First-principles data

We ran BEEF-vdW on ZnAgPd2 [Fm-3m, #225] (at 12 gigapascals) and found that its lowest ω_opt(Γ) (< 0 if imaginary) is 158.1 cm⁻¹. We ran DFT-PBEsol on IrCuCoTi [F-43m, #216] and found that its lowest ω_opt(Γ) (< 0 if imaginary) is 20.78 cm⁻¹. We ran SevenNet-0 (machine-learned potential) on MoTiSi3C5 [P3m1, #156] and found that its lowest ω_opt(Γ) (< 0 if imaginary) is 63.98 cm⁻¹. When BiScSe3 [P21/m, #11] is calculated with DFT-HSE06, the lowest ω_opt(Γ) (< 0 if imaginary) is 37.08 cm⁻¹.